A manganese-on-calcium substitution in Ca(OH)Cl in P63mc, no. 186 was studied in DD-RSH-CAM, where its (+1/+2) thermodynamic transition level above the valence band edge equals 0.86 eV, its (+1/+2) thermodynamic transition level below the conduction band edge equals 8.08 eV, its (0/+1) thermodynamic transition level above the valence band edge equals 2.32 eV, its (0/+1) thermodynamic transition level below the conduction band edge equals 6.62 eV, its (-3/0) thermodynamic transition level above the valence band edge equals 8.52 eV and its (-3/0) thermodynamic transition level below the conduction band edge equals 0.42 eV.
Within HSE06, interstitial Pb in Pb6B10O21 in P-1 is found to have a (+1/+2) thermodynamic transition level above the valence band edge of 2.47 eV, a (+1/+2) thermodynamic transition level below the conduction band edge of 1.89 eV, a (0/+1) thermodynamic transition level above the valence band edge of 2.47 eV, a (0/+1) thermodynamic transition level below the conduction band edge of 1.89 eV, a (-1/0) thermodynamic transition level above the valence band edge of 3.17 eV and a (-1/0) thermodynamic transition level below the conduction band edge of 1.19 eV.
Al on Sn's site in 4H-SnS2 in P63mc was studied in HSE06 (remark: further charges may be stable), where its (-1/+1) thermodynamic transition level above the valence band edge equals 0.69 eV and its (-1/+1) thermodynamic transition level below the conduction band edge equals 1.46 eV.
A magnesium-on-zirconium substitution neighboring a germanium-on-zirconium substitution in m-ZrO2 was studied in r2SCAN (remark: the host may rearrange around Ge_Zr–Mg_Zr(0)), where its (-2/0) thermodynamic transition level above the valence band edge equals 0.80 eV.
Within r²SCAN with HSE06 band edges, a zinc-on-lithium substitution in Li2MgBr4 in Cmmm, no. 65 is found to have a (0/+1) thermodynamic transition level above the valence band edge of 3.97 eV, a (0/+1) thermodynamic transition level below the conduction band edge of 1.83 eV, a (-1/0) thermodynamic transition level above the valence band edge of 4.34 eV and a (-1/0) thermodynamic transition level below the conduction band edge of 1.46 eV.
A silicon self-interstitial in BaSi7P10 in P1, no. 1 was studied in DD-RSH-CAM (remark: further charges may be stable), where its (+1/+2) thermodynamic transition level above the valence band edge equals 1.27 eV, its (+1/+2) thermodynamic transition level below the conduction band edge equals 0.11 eV, its (0/+1) thermodynamic transition level above the valence band edge equals 1.35 eV and its (0/+1) thermodynamic transition level below the conduction band edge equals 0.03 eV.
Interstitial O in wurtzite BeO in P63mc was studied in r²SCAN with HSE06 band edges (remark: further charges may be stable), where its (0/+1) thermodynamic transition level above the valence band edge equals 1.34 eV, its (0/+1) thermodynamic transition level below the conduction band edge equals 8.24 eV, its (-2/0) thermodynamic transition level above the valence band edge equals 5.68 eV and its (-2/0) thermodynamic transition level below the conduction band edge equals 3.89 eV.
Within DD-RSH-CAM, a copper vacancy in Cu2InAlS4 in I-4, no. 82 (Wyckoff position 2c at (0, 0.5, 0.25)) is found to have a (-1/0) thermodynamic transition level above the valence band edge of 0.14 eV and a (-1/0) thermodynamic transition level below the conduction band edge of 2.58 eV.
Within DD-RSH-CAM, a niobium self-interstitial in Ca4Nb2O9 in P21/c, no. 14 is found to have a (+1/+2) thermodynamic transition level above the valence band edge of 5.16 eV and a (+1/+2) thermodynamic transition level below the conduction band edge of 1.09 eV.
A carbon-on-nitrogen substitution in Be2PN3 in Cmc21, no. 36 (Wyckoff site 4a, x = 0, y = 0.35, z = 0.86) was studied in r²SCAN with HSE06 band edges, where its (0/+1) thermodynamic transition level above the valence band edge equals 0.57 eV, its (0/+1) thermodynamic transition level below the conduction band edge equals 5.75 eV, its (-1/0) thermodynamic transition level above the valence band edge equals 1.88 eV and its (-1/0) thermodynamic transition level below the conduction band edge equals 4.45 eV.
Within r2SCAN, a zinc-on-gallium substitution neighboring a calcium-on-gallium substitution in β-Ga2O3 in C2/m, no. 12 (remark: the host may rearrange around Ca_Ga–Zn_Ga(+1)) is found to have a (0/+1) thermodynamic transition level above the valence band edge of -0.06 eV.
A carbon-on-oxygen substitution in A-type La2O3 was studied in r2SCAN (remark: the host may rearrange around C_O(+6); C_O(+6) may not be converged; the host may rearrange around C_O(+4)), where its (+4/+6) thermodynamic transition level above the valence band edge equals 1.47 eV.
Within HSE06, a tellurium vacancy in Cd3ZnTe4 in P-43m, no. 215 is found to have a (0/+2) thermodynamic transition level above the valence band edge of 0.86 eV and a (0/+2) thermodynamic transition level below the conduction band edge of 0.86 eV.
Within r²SCAN with HSE06 band edges, a hydrogen interstitial defect in Sr3Co(CN)3 in P63/m, no. 176 (remark: further charges may be stable) is found to have a (-1/+1) thermodynamic transition level above the valence band edge of 1.11 eV and a (-1/+1) thermodynamic transition level below the conduction band edge of 0.58 eV.
Within HSE06, a tungsten-on-niobium substitution in B-Nb2O5 (remark: further charges may be stable) is found to have a (0/+1) thermodynamic transition level above the valence band edge of 3.53 eV and a (0/+1) thermodynamic transition level below the conduction band edge of 0.57 eV.
Within DD-RSH-CAM, an aluminum antisite on the phosphorus site in Ca3AlP3 in Pnma, no. 62 (Wyckoff position 4c at (0.04, 0.25, 0.35)) is found to have a (-2/-1) thermodynamic transition level above the valence band edge of 1.73 eV and a (-2/-1) thermodynamic transition level below the conduction band edge of 0.01 eV.
F vacancy in SrCaF4 in R-3m (site 6c at 0 0 0.13) was studied in DD-RSH-CAM, where its (0/+1) thermodynamic transition level above the valence band edge equals 10.51 eV, its (0/+1) thermodynamic transition level below the conduction band edge equals 2.47 eV, its (-1/0) thermodynamic transition level above the valence band edge equals 11.47 eV and its (-1/0) thermodynamic transition level below the conduction band edge equals 1.51 eV.
An erbium-on-mercury substitution in HgZnS2 in P-4m2, no. 115 was studied in HSE06 (remark: 4f levels left out), where its (0/+1) thermodynamic transition level above the valence band edge equals 1.54 eV and its (0/+1) thermodynamic transition level below the conduction band edge equals 0.00 eV.
Within r2SCAN, Mn on Ga's site next to interstitial Ga in wurtzite GaN in P63mc (remark: Mn_Ga–Ga_i(+2) has rearranged away from the named sites; Mn_Ga–Ga_i(+1) has rearranged away from the named sites) is found to have a (+1/+2) thermodynamic transition level above the valence band edge of 1.79 eV.
A lanthanum vacancy in orthorhombic perovskite LaInO3 was studied in HSE06, where its (-3/+1) thermodynamic transition level above the valence band edge equals 1.35 eV and its (-3/+1) thermodynamic transition level below the conduction band edge equals 2.95 eV.
Within HSE06, a sulfur vacancy in stibnite (Sb2S3) (Wyckoff position 4c at (0.2, 0.25, 0.31)) (remark: further charges may be stable) is found to have a (0/+2) thermodynamic transition level above the valence band edge of 1.26 eV and a (0/+2) thermodynamic transition level below the conduction band edge of 0.58 eV.
A potassium vacancy in KCdSb in P4/nmm, no. 129 was studied in HSE06, where its (-1/0) thermodynamic transition level above the valence band edge equals 0.03 eV and its (-1/0) thermodynamic transition level below the conduction band edge equals 0.34 eV.
A nickel-on-magnesium substitution in ilmenite-type MgTiO3 was studied in HSE06 (remark: further charges may be stable), where its (+2/+4) thermodynamic transition level above the valence band edge equals 0.47 eV, its (+2/+4) thermodynamic transition level below the conduction band edge equals 4.84 eV, its (+1/+2) thermodynamic transition level above the valence band edge equals 0.98 eV, its (+1/+2) thermodynamic transition level below the conduction band edge equals 4.33 eV, its (0/+1) thermodynamic transition level above the valence band edge equals 1.12 eV and its (0/+1) thermodynamic transition level below the conduction band edge equals 4.19 eV.
Within r²SCAN with HSE06 band edges, N on Se's site in Cu2CdSnSe2S2 in C2 is found to have a (-1/0) thermodynamic transition level above the valence band edge of 0.06 eV and a (-1/0) thermodynamic transition level below the conduction band edge of 0.80 eV.